DFT results

* Cs$_2$U(PO$_4$)$_2$ (space group P-3m1): r²SCAN+U enthalpy of formation -2.85 eV/atom
* Mg$_2$RhAl$_2$In (space group C2/m): r2SCAN enthalpy of formation -0.34 eV/atom
* CuTe$_2$O$_4$Br (space group Pca2$_1$): r²SCAN+rVV10 enthalpy of formation -0.90 eV/atom
* CeVOSe2 (space group C2/m): r2SCAN enthalpy of formation -2.19 eV/atom